SrPdO3 (Cmcm) by PBEsol → CBM effective mass 1.23 m_e
monoclinic C6H4Cl3CsN2O3 (No. 11) by r2SCAN+rVV10 → CBM effective mass 5.40 m_e